## Fm-3m Rh(100) on P63/mmc MgMoN2(10-12)
r2SCAN+rVV10 results
remark: this method failed a lab check: work of separation
work of interfacial separation: 3.31 J/m2

## Ti(0001) on an InSe(0001) (P63/mmc) substrate
r2SCAN+rVV10 results
remark: this method failed a lab check: work of separation
work of interfacial separation: 2.23 J/m2

## Ti3InN(100) on a cubic GeTe(100) substrate
r2SCAN+rVV10 results
remark: this method failed a lab check: work of separation
work of interfacial separation: 1.94 J/m2

## LaCu2(10-10) on a BPO4(100) substrate
r2SCAN+rVV10 results
remark: this method failed a lab check: work of separation
work of interfacial separation: 1.02 J/m2

## Fm-3m CeO2(110) on F-43m GaAs(110)
r2SCAN+rVV10 results
work of interfacial separation: 1.42 J/m2
d_min (film–substrate): 1.89 angstrom
interface dipole: -1.62 eV

## F-43m GaN(110) on Pnma GeSe(100)
r2SCAN+rVV10 results
work of interfacial separation: 1.01 J/m2
d_min (film–substrate): 2.07 angstrom
interface dipole: 0.12 eV

## InGaSb2(100) [zincblende (110)] on a BaSrTi2O6(100) [perovskite (110)] substrate
r2SCAN+rVV10 results
work of interfacial separation: 0.71 J/m2
d_min (film–substrate): 1.90 angstrom
interface dipole: 0.88 eV

## SiGe(110) on a PbBrF(001) substrate
r2SCAN+rVV10 results
work of interfacial separation: 0.20 J/m2
d_min (film–substrate): 2.47 angstrom

## B6O(0001) on a hexagonal MoS2(0001) substrate
r2SCAN+rVV10 results
work of interfacial separation: 0.67 J/m2
d_min (film–substrate): 2.07 angstrom
interface dipole: -0.33 eV

## P21/c La2Si2O7(011) on F-43m ZnSe(110)
r2SCAN+rVV10 results
work of interfacial separation: 0.59 J/m2
d_min (film–substrate): 1.99 angstrom
interface dipole: -1.21 eV

## Cd(0001) on Ti-ended PbTiO3(100) (tetragonal perovskite structure)
r2SCAN+rVV10 results
remark: this method failed a lab check: a work of adhesion's change between two substrates
work of separation (WoS): 0.68 J/m2
W_adh (upper limit 2 × metal surface energy): 0.68 J/m2
equilibrium contact angle: 61 °

## Rh(001)–IrO2(100) (rutile type) interface
r2SCAN+rVV10 results
work of separation (WoS): 3.40 J/m2
W_adh (upper limit 2 × metal surface energy): 3.40 J/m2
equilibrium contact angle: 84 °
interfacial separation: 1.56 angstrom